r²SCAN run on La3InGa3 (space group C2/m) finished: net magnetization = 0.076 T, P(E_F) = 56 %
r²SCAN run on Cs3PmNb2O8 (space group P-3m1) finished: Nb–O nearest-neighbor distance = 1.79 Å, Pm–O nearest-neighbor distance = 2.36 Å, Cs–O nearest-neighbor distance = 2.84 Å
HSE06 run on ZrCo4P2 (space group P42/mnm), (001) surface, 3.5 Å film (remark: doubtful: it includes the strain energy of another functional's geometry) finished: surface energy = 2.0 J m⁻²
r2SCAN+rVV10 run on C9H12N2O3 (space group P-1) finished: atomic volume = 8 Å³ per atom
r²SCAN run on Ti3AlC4 (space group Pm-3m), XPS Al 2p signal, reference: aluminium, in space group 225 finished: Fermi-level-referenced binding energy (BE) = 72.25 eV, core-level ΔE_b = -0.45 eV, core-level binding energy shift due to initial-state effects = -1.16 eV, screening contribution to the core-level shift = 0.71 eV
r2SCAN+rVV10 run on ordered Hg0.5Cd0.5S (space group Pna2_1), self-localized electron (remark: no self-trapped carrier was found) finished: polaron stabilization energy = 0.00 eV
r2SCAN+rVV10 run on RbKTe5 (space group Cm) finished: DOS effective mass m_d* of the conduction band = 1.0 mₑ, effective density of states at the conduction band edge at 300 K = 2.6e+19 cm^-3, energy separation to the next conduction band = 0.64 eV, hole effective mass m_h* = 0.34 mₑ, hole density-of-states effective mass = 0.40 mₑ, valence-band effective DOS at 300 K = 6.4e+18 cm^-3
AM05 run on Sc2S3 (space group R-3), neutral Sc vacancy (site 3 of 3), 30-atom cell (remark: doubtful: the moment doesn't fit the electron count, so bands are partly filled on this k-mesh) finished: total spin magnetic moment of the cell = 1.261 μ_B, maximum site-projected spin moment = 0.155 μ_B